Calculations on the magnesium zinc oxide MgZn$_2$O$_3$ (space group P6$_3$mc) with GGA-PBEsol yield a cell volume V (12 atoms) of 142.1 Å³.
Calculations on the Ta-In compound TaIn$_3$ (space group P4/mmm) with PET-OMAD-S (machine-learned potential) yield a cell volume V of 85.06 Å³ and a number of atoms in the cell of 4.
With PET-OMAD-S (machine-learned potential), we obtain for TiCuSb (space group I4/mmm) a cell volume V (Z = 4) of 200.7 Å³.
Calculations on the titanium indium nitride TiIn$_3$N$_4$ (space group Pm$\bar{3}$m) with GGA-PBEsol yield a cell volume V (8 atoms) of 95.63 Å³.
With PET-MAD-S 1.6 (machine-learned potential), we obtain for BeTlBr3 (space group C2/m) a cell volume V (Z = 4) of 596.5 Å³ and a volume per atom of 29.83 Å³.
Calculations on Al$_4$RhCo$_5$WTi (space group Pmmm) with MACE-MPA-0 (machine-learned potential) yield a cell volume V of 152.1 Å³ and a number of atoms in the cell of 12.
Calculations on WC-type NbN (space group P-6m2) with AM05 yield a cell volume V (Z = 1) of 21.34 Å³.
With GGA-PBEsol, we obtain for the Nb-Ru compound NbRu (space group P$\bar{6}$m2) a cell volume V (Z = 1) of 30.68 Å³.
With GGA-PBEsol, we obtain for alpha-VNaO$_3$ a cell volume V of 564.8 Å³ and a number of atoms in the cell of 40.
Calculations on ZnCdAsCl (space group Pna2$_1$) with r²SCAN yield a cell volume V of 415.7 Å³ and a number of atoms in the cell of 16.
With PET-MAD-S 1.6 (machine-learned potential), we obtain for Hf3O (space group R-3c) a cell volume V (hexagonal axes) of 410.1 Å³ and a number of formula units Z of 6.
With PET-OMat-S (machine-learned potential), we obtain for PtNi$_3$Ge$_2$Si$_2$ (space group Pm) a cell volume V of 110.0 Å³ and a number of atoms in the cell of 8.
Calculations on the Sr-Zn compound SrZn$_5$ (space group F$\bar{4}$3m) with LDA yield a cell volume V of 416.3 Å³ and a number of formula units Z of 4.
Calculations on the Ru-Pt compound RuPt (space group P4/mmm) with GGA-PBEsol yield a cell volume V of 28.28 Å³, a number of atoms in the cell of 2 and a volume per atom of 14.14 Å³.
Calculations on In7P2As2Sb3 (space group R3m) with PBE0 yield a cell volume V (hexagonal axes) of 1270 Å³ and a number of formula units Z of 3.
With r²SCAN+rVV10, we obtain for KHf2Se4 (space group Pnma) a cell volume V (28 atoms) of 678.4 Å³.
Calculations on the palladium platinum bismuth antimonide PdPt$_7$Bi$_2$Sb$_2$ (space group I4/mmm) with r²SCAN yield a cell volume V (Z = 2) of 500.4 Å³.
With HSE06, we obtain for SrZnCl4 (space group I41/a) a cell volume V of 619.9 Å³ and a number of atoms in the cell of 24.
With r²SCAN, we obtain for the rhenium iron rhodium silicide Re$_4$Fe$_7$RhSi$_4$ (space group P$\bar{4}$3m) a cell volume V (Z = 1) of 194.5 Å³.
With r²SCAN+rVV10, we obtain for LaK$_2$P$_2$S$_7$ (space group P2$_1$/c) a cell volume V of 1222 Å³ and a number of formula units Z of 4.
With r²SCAN+D3(BJ)-ATM, we obtain for TaMoS4 (space group P-6m2) a cell volume V (6 atoms) of 113.4 Å³ and a volume per atom of 18.91 Å³.
Calculations on Tl$_3$BO$_3$ (space group P6$_3$/m) with r²SCAN yield a cell volume V (14 atoms) of 281.1 Å³ and a volume per atom of 20.08 Å³.
Calculations on orthorhombic IrV with revPBE+D3 yield a cell volume V (8 atoms) of 105.4 Å³.
With PET-MAD-S 1.6 (machine-learned potential), we obtain for tetragonal InTe (space group I4/mcm) a cell volume V (Z = 8) of 530.5 Å³.